First-principles data

AgLaSeTe (#166); HSE06; volume of the unit cell (hexagonal axes, 24 atoms): 713.3 Å³
Cu$_{4}$Pt (#71); SevenNet-l3i5 (machine-learned potential); cell volume: 126.0 Å³; number of formula units Z: 2